r2SCAN meta-GGA run on BaNdV2O5 (P4/mmm) (remark: doubtful) finished: unit cell volume (Z = 1) = 117.6 Å³
SCAN run on Ba3SiTe5 (P4/ncc) finished: unit cell volume = 1362 Å³, number of atoms in the cell = 36
SevenNet-0 (machine-learned potential) run on GeO8Si2Sn (P1, No. 1) finished: unit cell volume = 212.8 Å³, number of formula units Z = 1
r2SCAN+rVV10 run on orthorhombic polyethylene (CH2) finished: unit cell volume = 84.24 Å³, number of formula units Z = 4, volume per atom = 7.020 Å³
PET-OMAD-S (machine-learned potential) run on fluorite-type Cl2Sr finished: unit cell volume (Z = 4) = 329.6 Å³
r2SCAN meta-GGA run on GeSiTe3 (P-31m, No. 162) finished: unit cell volume = 302.7 Å³, number of atoms in the cell = 10
CHGNet 0.3.0 (machine-learned potential) run on nickel iron oxide NiFe3O6 (R3, No. 146) finished: unit cell volume (hexagonal axes) = 311.5 Å³, number of formula units Z = 3
MACE-MPA-0 (machine-learned potential) run on S6SeTeZn8 (Pm, No. 6) finished: unit cell volume = 347.9 Å³, number of formula units Z = 1
DFT (PBEsol) run on lanthanum palladium germanide LaPd2Ge2 (I4/mmm, No. 139) finished: unit cell volume = 189.5 Å³, number of atoms in the cell = 10
r2SCAN+D4 run on SiTeTi (P4/nmm, No. 129) finished: unit cell volume (6 atoms) = 121.8 Å³
r2SCAN meta-GGA run on ordered Mg0.25Cd0.75 (I4/mmm, No. 139) finished: unit cell volume (8 atoms) = 170.4 Å³
HSE06 hybrid DFT run on Ge3SiO8 (P3221) finished: unit cell volume = 496.1 Å³, number of atoms in the cell = 36
GFN1-xTB (tight binding) run on ordered In0.2Ga0.8P (Imm2, No. 44) finished: unit cell volume (20 atoms) = 459.2 Å³
DFT (PBE) run on ordered In0.6Al0.4As (Cm, No. 8) finished: unit cell volume = 539.2 Å³, number of atoms in the cell = 20
DFT (PBEsol) run on intermetallic Ta6PdRhPt4 (I4/mmm, No. 139) finished: unit cell volume = 378.4 Å³, number of formula units Z = 2
r2SCAN meta-GGA run on intermetallic ZrTl2Ga (Fmmm, No. 69) finished: unit cell volume = 350.4 Å³, number of atoms in the cell = 16